First-principles data

compound; symmetry; theory; result
rock-salt HfC; Fm-3m; MS-B86bl; unit cell volume (Z = 4) 99.39 Å³
spinel WNa2O4; -; PBEsol; "unit cell volume 756.0 Å³; number of formula units Z 8"
MgNbNi2; P4/mmm; r2SCAN; "unit cell volume 55.46 Å³; number of formula units Z 1"
rocksalt YbS; Fm-3m, no. 225; rVV10; unit cell volume (Z = 4) 175.7 Å³
tetragonal BiKF6; P42/mcm, no. 132; PBEsol; unit cell volume (16 atoms) 285.6 Å³
Hf2Si; I4/mcm; r2SCAN; "unit cell volume 222.4 Å³; number of formula units Z 4; volume per atom 18.53 Å³"
YAgSSe; Cmm2; PET-OMat-S (machine-learned potential); "unit cell volume (16 atoms) 373.6 Å³; volume per atom 23.35 Å³"
tetragonal MoZr2Mg; P4/mmm, no. 123; r2SCAN; "unit cell volume 82.44 Å³; number of formula units Z 1"
ScZr2In3; Cmmm; r2SCAN; "unit cell volume 264.6 Å³; number of formula units Z 2"
tetragonal VNa2CsO4; I-42m, no. 121; r2SCAN; unit cell volume (16 atoms) 268.7 Å³
trigonal PtTi3S8; P-3m1, no. 164; HSE06+D3; unit cell volume (12 atoms) 233.6 Å³
tetragonal InSc2Y2N5; I4mm, no. 107; MACE-MPA-0+D3(BJ) (machine-learned potential); "unit cell volume 258.3 Å³; number of formula units Z 2"
tetragonal Ga3Al3Ni4Ta2; I4/mmm, no. 139; PBEsol; "unit cell volume 316.3 Å³; number of formula units Z 2"
tetragonal TiO2; P42/nmc, no. 137; WC; unit cell volume (6 atoms) 58.16 Å³
orthorhombic Pb2CSn; Ama2, no. 40; MACE-MPA-0 (machine-learned potential); "unit cell volume 437.9 Å³; number of atoms in the cell 16"
monoclinic MoTeO6; Pc, no. 7; r2SCAN; "unit cell volume (16 atoms) 193.1 Å³; volume per atom 12.07 Å³"
orthorhombic Pd5BaAs2; Immm, no. 71; r2SCAN; unit cell volume (16 atoms) 302.9 Å³
monoclinic La2GeSi2; C2/m, no. 12; r2SCAN; unit cell volume (Z = 4) 484.2 Å³
Cd11Zn4TaTe16; Cm; r2SCAN+rVV10; "unit cell volume 2097 Å³; number of formula units Z 2; volume per atom 32.77 Å³"
hexagonal IrCr8C7; P-6m2, no. 187; PBEsol; unit cell volume (Z = 1) 138.2 Å³
NdPaSe4; C2/m; r2SCAN+rVV10; "unit cell volume (12 atoms) 376.7 Å³; volume per atom 31.39 Å³"
MnCuAl2; P4/mmm; HISS; unit cell volume (4 atoms) 56.96 Å³
cubic Al2CuCo; Fm-3m, no. 225; MACE-MPA-0 (machine-learned potential); "unit cell volume 194.2 Å³; number of formula units Z 4"
CdZn3SSe3; P3m1; HSE06; "unit cell volume 189.7 Å³; number of formula units Z 1"